## PrMn4Al8 in #139
DFT (r2SCAN) results
energy above hull: 14 meV/atom
states at Fermi level: 0.33 per eV per atom
unenhanced Sommerfeld coefficient: 10.0 mJ/(mol K²)
density: 4.61 g/cm³
net moment without 4f moments: 0.00 μB per formula unit

## Ni2SbTe in P-3m1
r2SCAN+rVV10 results
energy above hull: 95 meV/atom
cohesive energy: 3.94 eV/atom
states at Fermi level: 0.58 per eV per atom
unenhanced Sommerfeld coefficient: 5.48 mJ/(mol K²)
density: 8.03 g/cm³
formation energy with spin-orbit coupling: -0.152 eV/atom

## Sc5Rh2In4 in #55
DFT (r2SCAN) results
energy above hull: 0.0 meV/atom
cohesive energy: 4.46 eV/atom
states at Fermi level: 0.45 per eV per atom
unenhanced Sommerfeld coefficient: 11.8 mJ/(mol K²)
density: 6.56 g/cm³

## Ti6NiZn5 in Immm
DFT (r2SCAN) results
energy above hull: 45 meV/atom
cohesive energy: 3.58 eV/atom
states at Fermi level: 0.53 per eV per atom
unenhanced Sommerfeld coefficient: 15.0 mJ/(mol K²)
density: 6.18 g/cm³

## HfTiAs in P4/nmm
DFT (r2SCAN) results
energy above hull: 8 meV/atom
cohesive energy: 5.63 eV/atom
states at Fermi level: 0.49 per eV per atom
unenhanced Sommerfeld coefficient: 3.45 mJ/(mol K²)
density: 9.68 g/cm³
formation energy with spin-orbit coupling: -0.988 eV/atom

## Th2PI2 in P-3m1
r2SCAN+rVV10 results
energy above hull: 0.0 meV/atom
cohesive energy: 5.36 eV/atom
states at Fermi level: 0.51 per eV per atom
unenhanced Sommerfeld coefficient: 6.05 mJ/(mol K²)
density: 7.53 g/cm³
formation energy with spin-orbit coupling: -1.514 eV/atom

## Nb3PdAu in #107
DFT (r2SCAN) results
energy above hull: 0.0 meV/atom
cohesive energy: 5.61 eV/atom
states at Fermi level: 0.52 per eV per atom
unenhanced Sommerfeld coefficient: 6.10 mJ/(mol K²)
density: 11.22 g/cm³
formation energy with spin-orbit coupling: -0.254 eV/atom

## Na3Sc3CrTe8 in #166
r2SCAN+rVV10 results
energy above hull: 44 meV/atom
cohesive energy: 3.81 eV/atom
states at Fermi level: 0.16 per eV per atom
unenhanced Sommerfeld coefficient: 5.9 mJ/(mol K²)
density: 4.83 g/cm³
formation energy with spin-orbit coupling: -1.159 eV/atom

## Ag2Au8Sb in P4/mmm
DFT (r2SCAN) results
energy above hull: 50 meV/atom
cohesive energy: 3.24 eV/atom
states at Fermi level: 0.33 per eV per atom
unenhanced Sommerfeld coefficient: 8.7 mJ/(mol K²)
density: 15.3 g/cm³
formation energy with spin-orbit coupling: 0.003 eV/atom

## TbPdGa2 in #63
DFT (r2SCAN) results
energy above hull: 0.0 meV/atom
states at Fermi level: 0.40 per eV per atom
unenhanced Sommerfeld coefficient: 3.76 mJ/(mol K²)
density: 9.16 g/cm³

## Ba2Au3In6 in #189
DFT (r2SCAN) results
energy above hull: 39 meV/atom
cohesive energy: 3.18 eV/atom
states at Fermi level: 0.45 per eV per atom
unenhanced Sommerfeld coefficient: 11.8 mJ/(mol K²)
density: 8.58 g/cm³
formation energy with spin-orbit coupling: -0.577 eV/atom

## Y6AgS5 in #12
DFT (r2SCAN) results
energy above hull: 19 meV/atom
cohesive energy: 5.45 eV/atom
states at Fermi level: 0.39 per eV per atom
unenhanced Sommerfeld coefficient: 11.0 mJ/(mol K²)
density: 5.07 g/cm³

## Mg4Au3Bi in R-3m
DFT (r2SCAN) results
energy above hull: 69 meV/atom
cohesive energy: 2.88 eV/atom
states at Fermi level: 0.26 per eV per atom
unenhanced Sommerfeld coefficient: 4.96 mJ/(mol K²)
density: 9.26 g/cm³
formation energy with spin-orbit coupling: -0.452 eV/atom

## Sc2C (discandium carbide) in #164
DFT (r2SCAN) results
energy above hull: 26 meV/atom
cohesive energy: 5.78 eV/atom
states at Fermi level: 0.45 per eV per atom
unenhanced Sommerfeld coefficient: 3.15 mJ/(mol K²)
density: 3.13 g/cm³

## Y3Cu4Sn2Si2 in #71
DFT (r2SCAN) results
energy above hull: 17 meV/atom
cohesive energy: 4.62 eV/atom
states at Fermi level: 0.21 per eV per atom
unenhanced Sommerfeld coefficient: 5.5 mJ/(mol K²)
density: 6.60 g/cm³
formation energy with spin-orbit coupling: -0.642 eV/atom

## Na6TlBr8 in #225
r2SCAN+rVV10 results
energy above hull: 32 meV/atom
cohesive energy: 2.95 eV/atom
states at Fermi level: 0.11 per eV per atom
unenhanced Sommerfeld coefficient: 3.9 mJ/(mol K²)
density: 3.96 g/cm³
formation energy with spin-orbit coupling: -1.541 eV/atom

## Ba2Au3Sn5 in #15
DFT (r2SCAN) results
energy above hull: 0.0 meV/atom
cohesive energy: 3.67 eV/atom
states at Fermi level: 0.26 per eV per atom
unenhanced Sommerfeld coefficient: 6.2 mJ/(mol K²)
density: 8.85 g/cm³
formation energy with spin-orbit coupling: -0.609 eV/atom

## Pd4Pt7In in #2
DFT (r2SCAN) results
energy above hull: 60 meV/atom
cohesive energy: 5.01 eV/atom
states at Fermi level: 1.29 per eV per atom
unenhanced Sommerfeld coefficient: 36.5 mJ/(mol K²)
density: 17 g/cm³
formation energy with spin-orbit coupling: -0.124 eV/atom

## Mg4Rh2AgAu in #166
DFT (r2SCAN) results
energy above hull: 28 meV/atom
cohesive energy: 3.46 eV/atom
states at Fermi level: 0.43 per eV per atom
unenhanced Sommerfeld coefficient: 8.08 mJ/(mol K²)
density: 7.92 g/cm³
formation energy with spin-orbit coupling: -0.464 eV/atom

## BaZn in #221
DFT (r2SCAN) results
energy above hull: 31 meV/atom
cohesive energy: 1.91 eV/atom
states at Fermi level: 0.72 per eV per atom
unenhanced Sommerfeld coefficient: 3.40 mJ/(mol K²)
density: 4.96 g/cm³

## Bi2MgRhO6 in #14
DFT (r2SCAN) results
energy above hull: 40 meV/atom
cohesive energy: 4.37 eV/atom
states at Fermi level: 0.23 per eV per atom
unenhanced Sommerfeld coefficient: 5.4 mJ/(mol K²)
density: 8.71 g/cm³
formation energy with spin-orbit coupling: -1.403 eV/atom

## CoNi4Rh4 in #139
DFT (r2SCAN) results
energy above hull: 22 meV/atom
cohesive energy: 5.00 eV/atom
states at Fermi level: 1.04 per eV per atom
unenhanced Sommerfeld coefficient: 22.14 mJ/(mol K²)
density: 10.64 g/cm³

## MoCr5 in #65
DFT (r2SCAN) results
energy above hull: 80 meV/atom
cohesive energy: 3.76 eV/atom
states at Fermi level: 0.19 per eV per atom
unenhanced Sommerfeld coefficient: 2.70 mJ/(mol K²)
density: 7.38 g/cm³

## LaCoPdSb2 in #129
DFT (r2SCAN) results
energy above hull: 34 meV/atom
cohesive energy: 4.34 eV/atom
states at Fermi level: 0.39 per eV per atom
unenhanced Sommerfeld coefficient: 4.65 mJ/(mol K²)
density: 8.65 g/cm³
formation energy with spin-orbit coupling: -0.766 eV/atom

## Sc2MgC in #166
DFT (r2SCAN) results
energy above hull: 0.0 meV/atom
cohesive energy: 4.80 eV/atom
states at Fermi level: 0.36 per eV per atom
unenhanced Sommerfeld coefficient: 3.40 mJ/(mol K²)
density: 2.72 g/cm³

## SrFe4Sb12 in Im-3
DFT (r2SCAN) results
energy above hull: 41 meV/atom
cohesive energy: 3.10 eV/atom
states at Fermi level: 0.28 per eV per atom
unenhanced Sommerfeld coefficient: 11.1 mJ/(mol K²)
density: 7.50 g/cm³
formation energy with spin-orbit coupling: -0.099 eV/atom
observed: Sommerfeld coefficient = 87 mJ/(mol K²) (filled skutterudite, C/T extrapolated to 0 K)

## Y4GeSbTe2 in #10
r2SCAN+rVV10 results
energy above hull: 6 meV/atom
cohesive energy: 5.15 eV/atom
states at Fermi level: 0.25 per eV per atom
unenhanced Sommerfeld coefficient: 4.72 mJ/(mol K²)
density: 5.88 g/cm³
formation energy with spin-orbit coupling: -1.491 eV/atom

## Ti3NiGa2 in P4/mmm
DFT (r2SCAN) results
energy above hull: 72 meV/atom
cohesive energy: 4.52 eV/atom
states at Fermi level: 0.68 per eV per atom
unenhanced Sommerfeld coefficient: 9.54 mJ/(mol K²)
density: 6.41 g/cm³

## YMgCo in #189
DFT (r2SCAN) results
energy above hull: 129 meV/atom
cohesive energy: 3.51 eV/atom
states at Fermi level: 0.66 per eV per atom
unenhanced Sommerfeld coefficient: 4.65 mJ/(mol K²)
density: 4.63 g/cm³

## Ni2RhIr2 in #12
DFT (r2SCAN) results
energy above hull: 32 meV/atom
cohesive energy: 5.79 eV/atom
states at Fermi level: 1.09 per eV per atom
unenhanced Sommerfeld coefficient: 12.85 mJ/(mol K²)
density: 15.81 g/cm³
formation energy with spin-orbit coupling: 0.000 eV/atom

## ordered VTe1.5Se0.5 in #6
r2SCAN+rVV10 results
energy above hull: 80 meV/atom
cohesive energy: 3.92 eV/atom
states at Fermi level: 0.44 per eV per atom
unenhanced Sommerfeld coefficient: 3.12 mJ/(mol K²)
density: 6.39 g/cm³
formation energy with spin-orbit coupling: -0.569 eV/atom

## Au2Ge in #12
DFT (r2SCAN) results
energy above hull: 116 meV/atom
cohesive energy: 3.46 eV/atom
states at Fermi level: 0.35 per eV per atom
unenhanced Sommerfeld coefficient: 2.46 mJ/(mol K²)
density: 13.95 g/cm³
formation energy with spin-orbit coupling: 0.116 eV/atom